Simulation summary

Crystal & Space group & Functional & Remark & Result \\
\hline
YScZnIn & F$\bar{4}$3m & r²SCAN+SOC & - & N(E) within ~0.4 eV of E$_{F}$ 0.616 states/eV per atom \\
CoPdGe & P4/nmm & r²SCAN & - & G-modulus 46 GPa; E 125 GPa \\
I$\bar{4}$2d ZnSnAs$_{2}$ (100) on I$\bar{4}$2d MgGeP$_{2}$ (001) & - & HSE06 & not checked against measurements & valence band offset ΔE$_{v}$ (positive if lower in the substrate) 0.77 eV; conduction band offset ΔE$_{c}$ (positive if lower in the substrate) -0.65 eV \\
Y$_{8}$AsP$_{3}$Te$_{4}$ & R$\bar{3}$m & r²SCAN+rVV10 & - & avg. Bader vol. (Y) 16.0 Å3; avg. Bader vol. (As) 33.4 Å3; avg. Bader vol. (P) 31.8 Å3; avg. Bader vol. (Te) 39.4 Å3 \\